Simulation summary

compound, symmetry, case, method, remark, result
Pt-Al compound Pt₃Al₅, Cmmm, at the lattice parameters of Pt₃Cu₅, HSE, -, density of states within about 0.2 eV of the Fermi level 0.182 states/eV per atom
Sc-Ta-Pt-Ga compound ScTaPt₄Ga₂, P6̄m2, under 9 GPa, HSE12s+SOC, -, density of states within about 0.2 eV of the Fermi level 0.324 states/eV per atom
Mo-Ru-Co compound MoRu₄Co, P6̄m2, "(112̄0)-oriented surface, 4.0 Å thick layer", r²SCAN+rVV10, -, density of states within about 0.2 eV of the Fermi level 1.013 states/eV per atom; spin polarisation near the Fermi level 2.63 %; largest spin moment on one atom 2.118 μB
Al₂B (aluminum boride), P6₃/mmc, -, r²SCAN+D3(BJ), doubtful, density of states within about 0.2 eV of the Fermi level 0.382 states/eV per atom
MgRuPtAl, F-43m, -, GGA-PBEsol, -, density of states within about 0.2 eV of the Fermi level 0.323 states/eV per atom; mean Fermi velocity 7.609 10⁵ m/s; shear modulus (Hill average) 101.1 GPa; Young's modulus (Hill average) 255.2 GPa; elastic constant C11 298.4 GPa; elastic constant C12 119.2 GPa
HfNb2MoC4, C2/m, -0.75% uniaxial strain along [001], MS-PBEl, -, "density of states within about 0.2 eV of the Fermi level 0.411 states/eV per atom; energy relative to the unstrained cell 0.825 meV/atom; uniaxial stress, positive in tension -3.014 GPa"
Mg-Ir-Sn compound MgIr₂Sn₂, P3̄m1, -, optB88-vdW, -, density of states within about 0.2 eV of the Fermi level 0.408 states/eV per atom
ScIrPdIn, I-4m2, -, DFT-LDA, -, density of states within about 0.2 eV of the Fermi level 0.368 states/eV per atom; mean Fermi velocity 5.890 10⁵ m/s
Sr3Al2Ge2, Immm, -1.5% biaxial strain in the (100) plane, GGA-PBEsol, -, "density of states within about 0.2 eV of the Fermi level 0.304 states/eV per atom; energy relative to the unstrained cell 3.972 meV/atom; mean in-plane stress, positive in tension -1.509 GPa"
Ta-Co compound TaCo₅, Cmmm, -, r²SCAN+SOC, -, "density of states within about 0.2 eV of the Fermi level 0.644 states/eV per atom; largest spin moment on one atom 1.704 μB; largest orbital moment on one atom, in size 0.069 μB"
body-centered cubic elemental silver, -, under 2 GPa, MS2, -, density of states within about 0.2 eV of the Fermi level 0.275 states/eV per atom; mean Fermi velocity 13.87 10⁵ m/s
Au-Cu-Li compound AuCu₂Li, I4̄m2, biaxially strained by +2.4% in the (110) plane, GGA-PBEsol, -, "density of states within about 0.2 eV of the Fermi level 0.265 states/eV per atom; mean Fermi velocity 9.751 10⁵ m/s; energy relative to the unstrained cell 9.445 meV/atom; mean in-plane stress, positive in tension 4.707 GPa"
SrCuIn₂Ge (strontium copper indium germanide), I4mm, at the lattice parameters of SrAuIn₂Ge, r²SCAN, -, density of states within about 0.2 eV of the Fermi level 0.219 states/eV per atom
IrGe, P63/mmc, -, HSEsol, -, density of states within about 0.2 eV of the Fermi level 0.285 states/eV per atom; mean Fermi velocity 9.998 10⁵ m/s; energy relative to the Pnma structure 89.84 meV/atom
ordered Ge₀.₅Sn₀.₅TaC, I4̄m2, -, AM05, -, density of states within about 0.2 eV of the Fermi level 0.823 states/eV per atom
Hf-Nb-Ir compound Hf₃Nb₃Ir₂, Pmm2, -, r²SCAN-L, -, density of states within about 0.2 eV of the Fermi level 0.869 states/eV per atom